orthorhombic TiPtIn2 (Cmcm, no. 63) by r²SCAN → partial DOS of Ti 3d states at EF per eV and Ti atom 0.73, partial DOS of Pt 5d states at EF per eV and Pt atom 0.13, partial DOS of In 5s states at EF per eV and In atom 0.018, partial DOS of In 5p states at EF per eV and In atom 0.13
orthorhombic YNiAl2 (Cmmm, no. 65) by r²SCAN → partial DOS of Y 4d states at EF per eV and Y atom 0.88, partial DOS of Ni 3d states at EF per eV and Ni atom 0.48, partial DOS of Al 3p states at EF per eV and Al atom 0.43
cubic Nb6MnRh (Pm-3, no. 200) by r²SCAN → partial DOS of Nb 4d states at EF per eV and Nb atom 0.76, partial DOS of Mn 3d states at EF per eV and Mn atom 0.75, partial DOS of Rh 4d states at EF per eV and Rh atom 0.36
monoclinic Ir5CuGa6 (P2/m, no. 10) by r²SCAN → partial DOS of Ir 5d states at EF per eV and Ir atom 0.32, partial DOS of Cu 3d states at EF per eV and Cu atom 0.095, partial DOS of Ga 4s states at EF per eV and Ga atom 0.027, partial DOS of Ga 4p states at EF per eV and Ga atom 0.14
hexagonal Y3Mg3IrCuAg (P-6, no. 174) by r²SCAN → partial DOS of Y 4d states at EF per eV and Y atom 1.49, partial DOS of Ir 5d states at EF per eV and Ir atom 0.34, partial DOS of Cu 3d states at EF per eV and Cu atom 0.10, partial DOS of Ag 4d states at EF per eV and Ag atom 0.053
Cm2Tl3Pb3 (Pmmm) by r²SCAN → Cm 6d PDOS at EF (states/eV/Cm atom) 0.50, Cm 5f PDOS at EF (states/eV/Cm atom) 0.18, partial DOS of Tl 6s states at EF per eV and Tl atom 0.12, partial DOS of Tl 6p states at EF per eV and Tl atom 0.32, partial DOS of Pb 6s states at EF per eV and Pb atom 0.057, partial DOS of Pb 6p states at EF per eV and Pb atom 0.40
triclinic zinc monoarsenide (ZnAs) (P-1, no. 2) by r²SCAN → partial DOS of Zn 3d states at EF per eV and Zn atom 0.002, partial DOS of As 4s states at EF per eV and As atom 0.007, partial DOS of As 4p states at EF per eV and As atom 0.064
Ti6RhGa (Amm2) by r²SCAN → partial DOS of Ti 3d states at EF per eV and Ti atom 0.73, partial DOS of Rh 4d states at EF per eV and Rh atom 0.32, partial DOS of Ga 4s states at EF per eV and Ga atom 0.024, partial DOS of Ga 4p states at EF per eV and Ga atom 0.22
orthorhombic La3CSb (Cmcm, no. 63) by r²SCAN+rVV10 → partial DOS of La 5d states at EF per eV and La atom 0.86, partial DOS of La 4f states at EF per eV and La atom 0.057, partial DOS of C 2p states at EF per eV and C atom 0.15, partial DOS of Sb 5s states at EF per eV and Sb atom 0.006, partial DOS of Sb 5p states at EF per eV and Sb atom 0.071
Sc2TiNi4Ge4 (Immm) by r²SCAN → partial DOS of Sc 3d states at EF per eV and Sc atom 0.58, partial DOS of Ti 3d states at EF per eV and Ti atom 1.29, partial DOS of Ni 3d states at EF per eV and Ni atom 0.62, partial DOS of Ge 4s states at EF per eV and Ge atom 0.015, partial DOS of Ge 4p states at EF per eV and Ge atom 0.29
monoclinic YMgAu4 (C2/m, no. 12) by r²SCAN → partial DOS of Y 4d states at EF per eV and Y atom 0.73, partial DOS of Au 5d states at EF per eV and Au atom 0.047
Ti8PdSn2 (C2/m) by r²SCAN → partial DOS of Ti 3d states at EF per eV and Ti atom 0.94, partial DOS of Pd 4d states at EF per eV and Pd atom 0.42, partial DOS of Sn 5s states at EF per eV and Sn atom 0.051, partial DOS of Sn 5p states at EF per eV and Sn atom 0.17
monoclinic CoTi2S4 (C2/m, no. 12) by r²SCAN → partial DOS of Co 3d states at EF per eV and Co atom 0.35, partial DOS of Ti 3d states at EF per eV and Ti atom 0.91, partial DOS of S 3p states at EF per eV and S atom 0.084
tetragonal Sr2MnZn3Ge4 (P-4m2, no. 115) by r²SCAN → partial DOS of Sr 4d states at EF per eV and Sr atom 0.11, partial DOS of Mn 3d states at EF per eV and Mn atom 0.11, partial DOS of Zn 3d states at EF per eV and Zn atom 0.008, partial DOS of Ge 4s states at EF per eV and Ge atom 0.033, partial DOS of Ge 4p states at EF per eV and Ge atom 0.22
tetragonal Ni2AgZn9 (P4/mmm, no. 123) by r²SCAN → partial DOS of Ni 3d states at EF per eV and Ni atom 0.49, partial DOS of Ag 4d states at EF per eV and Ag atom 0.027, partial DOS of Zn 3d states at EF per eV and Zn atom 0.006
orthorhombic Sr3Ni3Zn (Cmcm, no. 63) by r²SCAN → partial DOS of Sr 4d states at EF per eV and Sr atom 0.42, partial DOS of Ni 3d states at EF per eV and Ni atom 0.57, partial DOS of Zn 3d states at EF per eV and Zn atom 0.010
monoclinic TiTa5C4 (C2/m, no. 12) by r²SCAN → partial DOS of Ti 3d states at EF per eV and Ti atom 0.39, partial DOS of Ta 5d states at EF per eV and Ta atom 0.43, partial DOS of C 2p states at EF per eV and C atom 0.068
rhombohedral YHfZn17 (R3m, no. 160) by r²SCAN → partial DOS of Y 4d states at EF per eV and Y atom 0.58, partial DOS of Hf 5d states at EF per eV and Hf atom 0.67, partial DOS of Zn 3d states at EF per eV and Zn atom 0.005
orthorhombic Pd4AlSi (Pnma, no. 62) by r²SCAN → partial DOS of Pd 4d states at EF per eV and Pd atom 0.17, partial DOS of Al 3p states at EF per eV and Al atom 0.33, partial DOS of Si 3p states at EF per eV and Si atom 0.33
trigonal Cr5Se6S2 (P-3m1, no. 164) by r²SCAN → partial DOS of Cr 3d states at EF per eV and Cr atom 0.20, partial DOS of Se 4p states at EF per eV and Se atom 0.28, partial DOS of S 3p states at EF per eV and S atom 0.42
tetragonal Ta4FeB (P4/mcc, no. 124) by r²SCAN → partial DOS of Ta 5d states at EF per eV and Ta atom 0.49, partial DOS of Fe 3d states at EF per eV and Fe atom 0.56, partial DOS of B 2p states at EF per eV and B atom 0.13
orthorhombic Pd2Ag5Al (Pbam, no. 55) by r²SCAN → partial DOS of Pd 4d states at EF per eV and Pd atom 0.23, partial DOS of Ag 4d states at EF per eV and Ag atom 0.044, partial DOS of Al 3p states at EF per eV and Al atom 0.52
orthorhombic BaAu3P (Cmcm, no. 63) by r²SCAN → partial DOS of Ba 5d states at EF per eV and Ba atom 0.47, partial DOS of Au 5d states at EF per eV and Au atom 0.12, partial DOS of P 3p states at EF per eV and P atom 0.58
orthorhombic Sr8Bi2Sb3 (Cmmm, no. 65) by r²SCAN+rVV10 → partial DOS of Sr 4d states at EF per eV and Sr atom 0.25, partial DOS of Bi 6s states at EF per eV and Bi atom 0.016, partial DOS of Bi 6p states at EF per eV and Bi atom 0.070, partial DOS of Sb 5s states at EF per eV and Sb atom 0.031, partial DOS of Sb 5p states at EF per eV and Sb atom 0.052
tetragonal BaCoNiP2 (I-4m2, no. 119) by r²SCAN → partial DOS of Ba 5d states at EF per eV and Ba atom 0.45, partial DOS of Co 3d states at EF per eV and Co atom 0.91, partial DOS of Ni 3d states at EF per eV and Ni atom 0.63, partial DOS of P 3p states at EF per eV and P atom 0.43
tetragonal NiRuGe4 (I4/mcm, no. 140) by r²SCAN → partial DOS of Ni 3d states at EF per eV and Ni atom 0.57, partial DOS of Ru 4d states at EF per eV and Ru atom 0.55, partial DOS of Ge 4s states at EF per eV and Ge atom 0.039, partial DOS of Ge 4p states at EF per eV and Ge atom 0.21
rhombohedral Cs2URu3O12 (R-3m, no. 166) by r²SCAN → partial DOS of U 6d states at EF per eV and U atom 0.014, partial DOS of U 5f states at EF per eV and U atom 0.10, partial DOS of Ru 4d states at EF per eV and Ru atom 0.50, partial DOS of O 2p states at EF per eV and O atom 0.18
tetragonal Bi2Cu2InO4Se2 (I4/mmm, no. 139) by r²SCAN+rVV10 → partial DOS of Se 4p states at EF per eV and Se atom 0.57
monoclinic Ba8RhAg2 (C2/m, no. 12) by r²SCAN+rVV10 → partial DOS of Ba 5d states at EF per eV and Ba atom 0.72, partial DOS of Rh 4d states at EF per eV and Rh atom 0.11, partial DOS of Ag 4d states at EF per eV and Ag atom 0.019
orthorhombic Sr3Pd2Au3 (Cmcm, no. 63) by r²SCAN → partial DOS of Sr 4d states at EF per eV and Sr atom 0.33, partial DOS of Pd 4d states at EF per eV and Pd atom 0.15, partial DOS of Au 5d states at EF per eV and Au atom 0.059
monoclinic FePd8Pt2 (C2/m, no. 12) by r²SCAN → partial DOS of Fe 3d states at EF per eV and Fe atom 0.39, partial DOS of Pd 4d states at EF per eV and Pd atom 0.88, partial DOS of Pt 5d states at EF per eV and Pt atom 1.21
rhombohedral LaZnAsN (R3m, no. 160) by r²SCAN → partial DOS of La 5d states at EF per eV and La atom 0.19, partial DOS of La 4f states at EF per eV and La atom 0.096, partial DOS of Zn 3d states at EF per eV and Zn atom 0.10, partial DOS of As 4s states at EF per eV and As atom 0.010, partial DOS of As 4p states at EF per eV and As atom 1.57, partial DOS of N 2p states at EF per eV and N atom 1.06